First-principles data

At the r²SCAN level, SrY3Rh8 (space group R3m, rhombohedral) shows a unit-cell volume (hexagonal axes, Z = 3) of 643.3 Å³.